Simulation summary

Q: What does r2SCAN give for orthorhombic Ba$_3$CrO$_6$ (space group Cmc2$_1$)?
A: The spontaneous polarisation is 7.6 μC/cm², the ferroelectric switching barrier (upper bound) is 5.8 meV atom⁻¹, the polar double-well depth (upper bound) is -0.2 meV atom⁻¹, the upper bound on the ideal switching field is 22.4 MV/cm and the energy of the nonpolar reference structure relative to the polar phase is -0.2 meV atom⁻¹.

Task: estimate the r2SCAN result for orthorhombic KNaGeO$_3$ (space group Pna2$_1$).
Answer: spontaneous polarisation 40.1 μC/cm², ferroelectric switching barrier (upper bound) 48.3 meV atom⁻¹, polar double-well depth (upper bound) 48.3 meV atom⁻¹, upper bound on the ideal switching field 24.3 MV/cm and energy of the nonpolar reference structure relative to the polar phase 48.3 meV atom⁻¹

Q: What does r2SCAN give for orthorhombic Li$_2$Ge$_4$O$_9$ (space group Pca2$_1$)?
A: The spontaneous polarisation is 3.8 μC/cm², the ferroelectric switching barrier (upper bound) is 6.2 meV atom⁻¹, the polar double-well depth (upper bound) is 6.2 meV atom⁻¹, the upper bound on the ideal switching field is 35.9 MV/cm and the energy of the nonpolar reference structure relative to the polar phase is 6.2 meV atom⁻¹.

Task: estimate the r2SCAN result for orthorhombic Cu$_2$SiO$_3$ (space group Cmc2$_1$).
Answer: spontaneous polarisation 0.0 μC/cm², ferroelectric switching barrier (upper bound) 9.9 meV atom⁻¹, polar double-well depth (upper bound) 9.9 meV atom⁻¹ and energy of the nonpolar reference structure relative to the polar phase 9.9 meV atom⁻¹

Q: What does r2SCAN+rVV10 give for trigonal Ge$_3$TeSe$_2$ (space group P3m1)?
A: The spontaneous polarisation is 73.4 μC/cm², the ferroelectric switching barrier (upper bound) is 21.4 meV atom⁻¹, the polar double-well depth (upper bound) is 21.4 meV atom⁻¹, the upper bound on the ideal switching field is 3.2 MV/cm and the energy of the nonpolar reference structure relative to the polar phase is 21.4 meV atom⁻¹.

Q: What does r2SCAN give for orthorhombic Mg$_2$SnGeN$_4$ (space group Pmn2$_1$)?
A: The spontaneous polarisation is 120 μC/cm², the ferroelectric switching barrier (upper bound) is 152 meV atom⁻¹, the polar double-well depth (upper bound) is 152 meV atom⁻¹, the upper bound on the ideal switching field is 33.7 MV/cm and the energy of the nonpolar reference structure relative to the polar phase is 152 meV atom⁻¹.

Q: What does r2SCAN give for Tm2CrS4 (space group Pca21) (remark: 4f levels left out)?
A: The spontaneous polarisation is 9.5 μC/cm², the ferroelectric switching barrier (upper bound) is 3.2 meV atom⁻¹, the polar double-well depth (upper bound) is 1.4 meV atom⁻¹, the upper bound on the ideal switching field is 9.5 MV/cm and the energy of the nonpolar reference structure relative to the polar phase is 1.4 meV atom⁻¹.